{"compound": "Nd10S19", "space_group": "P4_2/n", "system": "Br replacing S, at (0.25, 0.25, 0.25), Wyckoff 2a", "method": "r²SCAN with HSE06 band edges", "remark": "4f levels left out", "(+/0) CTL above the VBM [eV]": 1.17, "(+/0) CTL below the CBM [eV]": 0.02}
{"compound": "monoclinic HfO2", "space_group": "P2_1/c", "system": "complex formed by W replacing Hf and C replacing O", "method": "HSE06", "remark": "the host may rearrange around C_O–W_Hf(+7); C_O–W_Hf(+7) may not be converged; C_O–W_Hf(+5) has rearranged away from the named sites; C_O–W_Hf can rearrange into a lower defect", "(7+/5+) CTL above the VBM [eV]": 1.52, "(7+/5+) CTL below the CBM [eV]": 4.16}
{"compound": "CsSbH2Cl8", "space_group": "P-1", "system": "interstitial Sb", "method": "HSE06", "remark": "further charges may be stable", "(3+/2+) CTL above the VBM [eV]": 0.69, "(3+/2+) CTL below the CBM [eV]": 2.70, "(2+/+) CTL above the VBM [eV]": 1.27, "(2+/+) CTL below the CBM [eV]": 2.12, "(+/0) CTL above the VBM [eV]": 2.13, "(+/0) CTL below the CBM [eV]": 1.27}
{"compound": "La2(SeO3)3", "space_group": "Pnma", "system": "Mg on La's site", "method": "DD-RSH-CAM", "(+/-) CTL above the VBM [eV]": 1.77, "(+/-) CTL below the CBM [eV]": 4.80}
{"compound": "Sr2SnS4", "space_group": "Ama2", "system": "Sn on Sr's site, site 4b at 0.25 0.19 0.46", "method": "DD-RSH-CAM", "remark": "further charges may be stable", "(2+/0) CTL above the VBM [eV]": 1.35, "(2+/0) CTL below the CBM [eV]": 2.97}
{"compound": "AgInW2O8", "space_group": "P2/c", "system": "Ag monovacancy", "method": "r²SCAN with HSE06 band edges", "remark": "further charges may be stable", "(0/-) CTL above the VBM [eV]": 0.74, "(0/-) CTL below the CBM [eV]": 2.78}
{"compound": "HgGa4Sb4Te", "space_group": "R3m", "system": "Li on Hg's site", "method": "DD-RSH-CAM", "(0/-) CTL above the VBM [eV]": 0.02, "(0/-) CTL below the CBM [eV]": 0.66}
{"compound": "monoclinic ZrO2", "space_group": "P21/c", "system": "C on O's site next to Cl on O's site", "method": "HSE06", "remark": "the host may rearrange around C_O–Cl_O(+7); C_O–Cl_O(+7) may not be converged; a level of C_O–Cl_O may be missing", "(7+/4+) CTL above the VBM [eV]": 2.47, "(7+/4+) CTL below the CBM [eV]": 2.74}
{"compound": "ordered Ba1.5Sr0.5ZnWO6", "space_group": "R3m", "system": "La replacing Sr", "method": "HSE06", "remark": "further charges may be stable", "(+/0) CTL above the VBM [eV]": 3.99, "(+/0) CTL below the CBM [eV]": 0.49}
{"compound": "beta-Si3N4", "space_group": "P6_3/m", "system": "complex formed by a Si monovacancy and C replacing Si", "method": "HSE06", "remark": "the host may rearrange around C_Si–v_Si(-2); C_Si–v_Si(-4) may not be converged; C_Si–v_Si can rearrange into a lower defect", "(2-/4-) CTL above the VBM [eV]": 3.45, "(2-/4-) CTL below the CBM [eV]": 2.33}
{"compound": "BN", "space_group": "F-43m", "system": "C on B's site next to Si on B's site", "method": "r2SCAN", "(2+/0) CTL above the VBM [eV]": 3.16}
{"compound": "amorphous TiO2", "system": "S on O's site, mean over sites", "method": "r2SCAN", "remark": "the same calculation in HSE06 failed its lab check; a learned potential made the glass", "(2+/+) CTL above the VBM [eV]": 2.61, "(+/0) CTL above the VBM [eV]": 1.28, "(0/-) CTL above the VBM [eV]": 2.87, "(2+/0) CTL above the VBM [eV]": 1.95}